Computed values

- Fe2WO6 (Pbcn): r2SCAN+rVV10 unit cell volume (Z = 4) 374.4 Å³
- orthorhombic AuCl (Cmcm): r2SCAN+D4 unit cell volume 194.3 Å³, number of atoms in the cell 8
- monoclinic ordered Ba0.5Sr0.5P2O6 (P2/m): PET-OMat-S (machine-learned potential) unit cell volume (18 atoms) 210.9 Å³
- SnSi2Ge3 (I-4m2): GFN1-xTB (tight binding) unit cell volume (12 atoms) 294.4 Å³